Calculated properties

## tetragonal Re5Fe2Al3Sb2 (I4mm), (001) facet
DFT-r2SCAN results
remark: on the first side of (001), next to Sb
E_a(H2(g) dissociative adsorption, r2SCAN): 2.19 eV
DFT-r2SCAN transition-state energy for bond cleavage in H2: 2.19 eV
r2SCAN dissociative adsorption energy of H2 (adjacent fragments): 1.85 eV